DFT results

Compound & Symmetry & Method & Result \\
\hline
Co2 P1 Pd1 & Cmcm, No. 63 & r²SCAN & E above hull 104 meV per atom; atomization energy per atom 4.54 eV atom⁻¹; DOS at the Fermi level 0.46 per eV per atom; γ$_{bare}$ 4.36 mJ/(mol K²); density 8.94 g/cc \\
C1 La6 S5 & C2/m, No. 12 & r²SCAN & E above hull 0.0 meV per atom; atomization energy per atom 5.92 eV atom⁻¹; DOS at the Fermi level 0.42 per eV per atom; γ$_{bare}$ 11.8 mJ/(mol K²); density 5.58 g/cc \\
BaMg2Ga & P4/nmm & r²SCAN & E above hull 73 meV per atom; atomization energy per atom 2.29 eV atom⁻¹; DOS at the Fermi level 0.55 per eV per atom; γ$_{bare}$ 5.20 mJ/(mol K²); density 3.56 g/cc \\
Hf3Cu2Zn3 & P-62m & r²SCAN & E above hull 89 meV per atom; atomization energy per atom 4.08 eV atom⁻¹; DOS at the Fermi level 0.78 per eV per atom; γ$_{bare}$ 14.64 mJ/(mol K²); density 10.69 g/cc; formation energy with SOC -0.165 eV atom⁻¹ \\